DFT results

We ran r2SCAN on Ni12ZnGa3 (P4/mmm) and found that its resistivity times mean free path along worst axis is 17.1 ×10⁻¹⁶ Ω m² and its spin polarisation of current is 16 %.

We ran r2SCAN on InGa2AlO6 (C2/c) and found that its isochoric specific heat at 298 K is 0.479 J/(g K).

We ran HISS on FeMn4 (I4/m) (at 8 GPa) and found that its magnetic moment is 0.00 μB per atom.

We ran r2SCAN+rVV10 on BaCaTe2 (P63/mmc) and found that its elastic constant (C11) is 57.1 GPa, its elastic constant (C12) is 24.1 GPa, its elastic constant (C13) is 23.8 GPa, its elastic constant (C33) is 67.8 GPa and its elastic constant (C44) is 25.9 GPa.

We ran r2SCAN on a neutral vacancy on the antimony sublattice (site 1 of 2) in Al4PAsSb2 (R3m) (32-atom simulation cell) (remark: doubtful) and found that its net spin moment of the cell is 1.002 μB.

We ran r2SCAN on Tm2Sn2O7 (Fd-3m) (at 300 K) and found that its frequency below which heat is carried in 100 nm grains (50%) is 77 cm-1 and its frequency below which heat is carried in 100 nm grains (90%) is 343 cm-1.

We ran r2SCAN on BaMg2AgAu (I4mm) and found that its volume is 25.9 Å³ per atom.

We ran r2SCAN+rVV10 on C6H12N4OS (P-1) and found that its elastic constant (C45) is -8.0 GPa, its elastic constant (C46) is -1.1 GPa and its elastic constant (C56) is 4.4 GPa.

We ran r2SCAN on LaAg2Zn (Cmcm) and found that its states at the Fermi level is 0.68 per eV per atom.

When Ba3PdAs (P21/c) is calculated with r2SCAN+rVV10, the mean Bader basin volume (Ba) is 32.5 Å³, the mean Bader basin volume (Pd) is 39.6 Å³ and the mean Bader basin volume (As) is 43.6 Å³.

When Ca10CuAg (I4/mmm) (-1.2% biaxial strain in the (110) plane) is calculated with PET-OMat-S (machine-learned potential), the energy relative to the unstrained cell is 1.393 meV/atom and the mean in-plane stress, positive in tension is -0.520 GPa.

We ran r2SCAN+rVV10 on Li(O2)4 (R-3m) and found that its magnetisation is 0.33 T and its spin polarisation at Fermi level is -100 %.